Calculated properties

1. Ba$_2$AuSbO$_3$ in I4mm: HSE06 calculated band gap E$_g$ 0.28 eV
2. Ca$_2$SeS in P4/mmm: HSE06@PBE calculated band gap E$_g$ 3.23 eV
3. In$_3$ICl$_2$ in Cmcm: HSE06 calculated band gap E$_g$ 1.66 eV
4. tin silicide SnSi$_3$ in P$\bar{4}$m2, +1.5% biaxial strain in the (001) plane: HSE06 calculated band gap E$_g$ 0.95 eV